Computed values

r2SCAN+U ΔSCF, scaled to measurement run on monoclinic CuCaSrLi2PN4 [No. 4] finished: estimated energy of Ce³⁺'s lowest 4f-5d absorption = 1.62 eV
DFT (r2SCAN) run on Sc5Sn2Ge2 [Cmce] finished: interband ε2 (3 eV) = 13, interband ε2 (5 eV) = 10
DFT (r2SCAN) run on tetragonal intermetallic Rh2PtGa [No. 123] (remark: metallic, and in good metals electrons carry most of the heat) finished: bulk over shear modulus = 2.81, longitudinal sound speed = 5.06 km/s, transverse sound speed = 2.49 km/s, mean sound speed = 2.79 km/s, Debye temperature = 343 K, minimum lattice thermal conductivity = 0.95 W/(m K)
r2SCAN+U run on monoclinic Cr4Cu8Ge7O24 [No. 10] finished: shear modulus = 64 GPa, Young's modulus = 172 GPa
DFT (r2SCAN) run on cubic copper magnesium chromium selenide CuMgCr4Se8 [No. 216], at 600 K finished: cubic forces at classical thermal displacements percent of harmonic = 26, four phonon percent of heat carrying phonons scattering = 12, tunnelling percent of conductivity = 5
DFT (r2SCAN) run on triclinic Al2Au2SrBa2O5 [No. 1] finished: calculated band gap = 2.06 eV
hybrid DFT (HSE06) run on a-Hf0.1818Si0.1818N0.1818O0.4545, osmium incorporated on the hafnium site (Os_Hf) (remark: this method missed its lab check in oxides; a learned potential made the glass) finished: standard deviation over sites of the vertical level above valence band (charge -2 to -1) = 0.38 eV
r2SCAN+rVV10 shifted to the HSE06 gap run on tetragonal barium lead sulfide Ba4PbS5 [No. 79] finished: refractive index at long wavelengths = 2.28, electronic permittivity = 5.18, refractive index at 589 nm = 2.41, birefringence at long wavelengths = 0.011, birefringence at 589 nm = 0.033, Abbe number = 12